Computed values

1. Ba₄Cu₈Te₃Se₅ (Pm, No. 6): MACE-MPA-0 (machine-learned potential) unit cell volume 482.3 Å³, number of atoms in the cell 20, volume per atom 24.11 Å³
2. Fe2O3 (P21/c): r²SCAN+U volume of the conventional unit cell (Z = 12) 617.4 Å³
3. In₂PSb (R-3m, No. 166): MACE-MPA-0 (machine-learned potential) volume of the conventional unit cell (hexagonal axes) 299.4 Å³, number of formula units Z 3, volume per atom 24.95 Å³
4. Ni₂RhPt (I4/mmm, No. 139): r2SCAN cell volume V 102.2 Å³, number of atoms in the cell 8, volume per atom 12.77 Å³
5. ZrVO3(PO4) (R-3): r2SCAN cell volume V (hexagonal axes, 240 atoms) 3737 Å³
6. TiTa₁₅Pt₁₆Ga₁₆ (I-43m, No. 217): PBEsol unit cell volume 1720 Å³, number of formula units Z 2, volume per atom 17.92 Å³
7. Ti₁₆Ru₁₅Sb (Fm-3m, No. 225): r2SCAN conventional cell volume 1875 Å³, number of formula units Z 4, volume per atom 14.65 Å³
8. Rb₂KScH₆ (Fm-3m, No. 225): PBE cell volume V (40 atoms) 770.3 Å³
9. zinc blende AlP (F-43m, No. 216): PBE+D4 conventional cell volume (8 atoms) 161.9 Å³
10. SrH2F4 (Fddd): PBEsol unit-cell volume 688.7 Å³, number of formula units Z 8
11. In₂GaAlN₄ (P3m1, No. 156): PET-OMAD-S (machine-learned potential) unit cell volume 105.4 Å³, number of formula units Z 1
12. Ba₁₂Hf₆Zr₅TiO₃₆ (P4/mmm, No. 123): r2SCAN volume of the unit cell 872.4 Å³, number of formula units Z 1